Simulation summary

α-CuI2O6, Mn_Cu center, sublattice concentration 1/4
functional: HISS
theoretical occupied-unoccupied gap: 3.212 eV
total spin magnetic moment of the cell: 8 μB
max. atomic spin moment ms: 4.395 μB

Zn2Ba3As2P2 (space group C2/m, No. 12)
functional: r2SCAN+rVV10
n(As 4p) per atom summed over filled states: 4.4
occupied As 4p band center relative to the Fermi level: -2.47 eV
n(P 3p) per atom summed over filled states: 4.8
occupied P 3p band center relative to the Fermi level: -2.37 eV

Na3PaCl7 (sodium protactinium chloride) (space group Cm, No. 8)
functional: r2SCAN+rVV10
mean atomic volume: 25.8 A^3/atom

KTlRe2O8 (potassium thallium rhenium oxide) (space group I-4, No. 82)
functional: r2SCAN
mean atomic volume: 17.6 A^3/atom

HfVO4 (hafnium vanadium oxide) (space group P2/c, No. 13)
functional: r2SCAN
max. atomic spin moment ms: 0.833 μB

bunsenite (nickelous oxide)
functional: r2SCAN+U
magnetisation μ0M: 0.00 T
magnetic energy difference ΔE = E_other − EFM (lowest-energy other order): -110 meV per magnetic atom

V3O5F (space group P2_1, No. 4)
functional: r2SCAN+U
average Bader charge of V: 2.16 e
average Bader charge of O: -1.14 e
average Bader charge of F: -0.78 e

ZrPtSbS4Br3 (space group P-1, No. 2)
functional: r2SCAN+rVV10
E_form: -0.87 eV atom⁻¹

Rh4InAs3 (rhodium indium arsenide) (space group Imm2, No. 44)
functional: r2SCAN
occupied As 4s band center relative to the Fermi level: -12.13 eV
n(As 4p) per atom summed over filled states: 3.3
occupied As 4p band center relative to the Fermi level: -4.67 eV

Ba3W2O9 (barium tungsten oxide) (space group R-3c, No. 167), Va_W center
functional: r2SCAN with HSE06 band edges
(4+/3+) defect level below the bottom of the conduction band: 4.54 eV
(3+/2+) defect level below the bottom of the conduction band: 4.15 eV
(2+/1+) defect level above the top of the valence band: 1.31 eV
(2+/1+) defect level below the bottom of the conduction band: 3.70 eV

gray elemental selenium
functional: diffusion Monte Carlo on cohesion (with LDA's fixed nodes, against r2SCAN+rVV10)
ΔE_coh (DMC − DFT): -0.23 eV atom⁻¹

In-Ga-Sn compound In5Ga4Sn2 (space group C2/m, No. 12)
functional: r2SCAN
bulk resistivity times mean free path along the axis where the product is largest: 20.8 ×10⁻¹⁶ Ω m²